Q: What does r2SCAN with HSE06 band edges give for a magnesium vacancy in Bi$_{2}$Mg$_{4}$O$_{9}$ in #165 (Wyckoff position 4d (1/3, 2/3, 0.31)) (remark: further charges may be stable)?
A: The ε(−/2−) − E$_{v}$ is 1.69 eV and the E$_{c}$ − ε(−/2−) is 1.16 eV.

Task: estimate the DD-RSH-CAM result for F vacancy in KSrF3 in Pmmn (site 2b at 0.25 0.75 0.09) (remark: By its imaginary polar vibration the perfect crystal would distort at 0 K, and these numbers are for the undistorted form).
Answer: ε(+/0) − E$_{v}$ 9.99 eV, E$_{c}$ − ε(+/0) 2.48 eV, ε(0/−) − E$_{v}$ 11.10 eV and E$_{c}$ − ε(0/−) 1.38 eV

Task: estimate the r2SCAN with HSE06 band edges result for an oxygen vacancy in LaCuOSe (lanthanum copper oxyselenide) in #129 (remark: further charges may be stable).
Answer: ε(2+/+) − E$_{v}$ 0.94 eV, E$_{c}$ − ε(2+/+) 1.78 eV, ε(+/0) − E$_{v}$ 1.91 eV and E$_{c}$ − ε(+/0) 0.80 eV

Task: estimate the HSE result for Fe on Sn's site in TiSnO4 in Cm (site 2a at 0.68 0 0.65).
Answer: ε(2+/+) − E$_{v}$ 0.08 eV, E$_{c}$ − ε(2+/+) 3.59 eV, ε(+/0) − E$_{v}$ 0.45 eV, E$_{c}$ − ε(+/0) 3.22 eV, ε(0/−) − E$_{v}$ 0.66 eV and E$_{c}$ − ε(0/−) 3.01 eV

Task: estimate the HSE result for aluminum at the zirconium position next to yttrium at the zirconium position in ordered Hf$_{0.5}$Zr$_{0.5}$O$_{2}$ in #7 (ordered alloy structure).
Answer: ε(0/2−) − E$_{v}$ 1.46 eV and E$_{c}$ − ε(0/2−) 4.13 eV

Task: estimate the r2SCAN with HSE06 band edges result for a bismuth interstitial in Bi$_{2}$O$_{3}$ (bismuth trioxide) in #14 (remark: further charges may be stable).
Answer: ε(5+/3+) − E$_{v}$ 0.55 eV, E$_{c}$ − ε(5+/3+) 2.79 eV, ε(3+/+) − E$_{v}$ 1.74 eV and E$_{c}$ − ε(3+/+) 1.60 eV

Q: What does r2SCAN with HSE06 band edges give for interstitial hydrogen in Pb$_{2}$(SO$_{4}$)F$_{2}$ (lead fluoride sulfate) in #15?
A: The ε(+/−) − E$_{v}$ is 3.17 eV and the E$_{c}$ − ε(+/−) is 1.88 eV.

Task: estimate the HSE result for zinc at the scandium position in FrSc(SeO$_{4}$)$_{2}$ in #147 (remark: further charges may be stable).
Answer: ε(0/−) − E$_{v}$ 1.05 eV and E$_{c}$ − ε(0/−) 5.17 eV